Computed values

With optPBE-vdW, we obtain for MgIn2Cl4 [C2/m] a cell volume V (Z = 2) of 385.4 Å³.
Calculations on ThSe2Cl2 [C2/m] with r²SCAN+D3(BJ) yield a cell volume V of 592.1 Å³ and a number of formula units Z of 4.
Calculations on Zr2NbN3 [P-6] with LAK yield a cell volume V of 77.18 Å³ and a number of formula units Z of 1.
With DFT-r2SCAN, we obtain for Ag4SiSe4 [Cm] a cell volume V (Z = 2) of 410.9 Å³.
Calculations on BeGaBO4 [R-3] with DFT-r2SCAN yield a cell volume V (hexagonal axes) of 1125 Å³ and a number of atoms in the cell of 126.
Calculations on C4H6N4O2 [Cmcm] with r²SCAN+rVV10 yield a cell volume V of 546.6 Å³ and a number of atoms in the cell of 64.
Calculations on spinel FeNi2S4 with PET-MAD-S 1.6 (machine-learned potential) yield a cell volume V (Z = 8) of 810.5 Å³.
With HSE06+D3, we obtain for Bi2OS2 [P4/nmm] a cell volume V of 215.7 Å³ and a number of formula units Z of 2.
Calculations on Nb3Mo2Ru [P4/mmm] with optB88-vdW yield a cell volume V of 99.13 Å³, a number of atoms in the cell of 6 and a volume per atom of 16.52 Å³.
With PET-MAD-S 1.6 (machine-learned potential), we obtain for Fr2CdTe2 [Ibam] a cell volume V (20 atoms) of 960.0 Å³ and a volume per atom of 48.00 Å³.
With DFT-r2SCAN, we obtain for Y3MgSn2 [P-4m2] a cell volume V (6 atoms) of 165.9 Å³ and a volume per atom of 27.65 Å³.
With SevenNet-l3i5 (machine-learned potential), we obtain for rock-salt sodium fluoride [Fm-3m] a cell volume V of 103.7 Å³ and a number of atoms in the cell of 8.
Calculations on Co7Pt [Fm-3m] with DFT-r2SCAN yield a cell volume V of 370.6 Å³ and a number of formula units Z of 4.
With DFT (LDA), we obtain for Au4Cu [I4/mmm] a cell volume V of 155.4 Å³, a number of atoms in the cell of 10 and a volume per atom of 15.54 Å³.
With PET-MAD-S 1.6 (machine-learned potential), we obtain for CdPbSnSe3 [P3m1] a cell volume V of 159.4 Å³ and a number of atoms in the cell of 6.
With r²SCAN+rVV10, we obtain for Bi14O20(SO4) [Cm] a cell volume V of 1279 Å³ and a number of formula units Z of 2.
With DFT-r2SCAN, we obtain for BaCaAuSb [F-43m] a cell volume V of 496.4 Å³ and a number of formula units Z of 4.
Calculations on Mg2Cd2Sn2Se5S [Cm] with DFT-r2SCAN yield a cell volume V of 558.1 Å³ and a number of formula units Z of 2.
With DFT-r2SCAN, we obtain for Ca2PtGeP4 [P-1] a cell volume V (32 atoms) of 678.4 Å³.
With DFT-r2SCAN, we obtain for SbP3O9 [Cc] a cell volume V (52 atoms) of 775.3 Å³.
With vdW-DF2, we obtain for Y4P3Bi [Pm-3m] a cell volume V (8 atoms) of 213.9 Å³.
With DFT (LDA), we obtain for titanium diselenide (TiSe2) [R-3m] a cell volume V (hexagonal axes) of 186.1 Å³, a number of formula units Z of 3 and a volume per atom of 20.68 Å³.
Calculations on NaNdO2 [I41/amd] with r²SCAN+rVV10 yield a cell volume V (16 atoms) of 243.0 Å³.
With DFT-PBEsol, we obtain for NiInBi [P63mc] a cell volume V (6 atoms) of 130.3 Å³ and a volume per atom of 21.71 Å³.
With HISS, we obtain for Na4Au2PAs [Amm2] a cell volume V (16 atoms) of 356.6 Å³.
Calculations on NiAlGe2 [P3m1] with DFT-r2SCAN yield a cell volume V of 1391 Å³, a number of formula units Z of 20 and a volume per atom of 17.39 Å³.
With r²SCAN+U, we obtain for Na2FeSnO4 [P2/m] a cell volume V of 93.12 Å³ and a number of atoms in the cell of 8.
Calculations on Sc3In3Sb2Se4 [P-1] with PET-OMat-S (machine-learned potential) yield a cell volume V of 320.7 Å³ and a number of atoms in the cell of 12.
With WC, we obtain for CsK2Al3Bi3H3 [R3] a cell volume V (hexagonal axes) of 976.1 Å³ and a number of formula units Z of 3.
With r²SCAN+rVV10, we obtain for CaLaCu [Cmcm] a cell volume V of 365.1 Å³ and a number of atoms in the cell of 12.
Calculations on beta-LiAl [Fd-3m] with PET-OMat-S (machine-learned potential) yield a cell volume V (16 atoms) of 254.7 Å³ and a volume per atom of 15.92 Å³.
With r²SCAN+D3(BJ)-ATM, we obtain for MgPd3Au3 [P63/m] a cell volume V of 225.6 Å³ and a number of formula units Z of 2.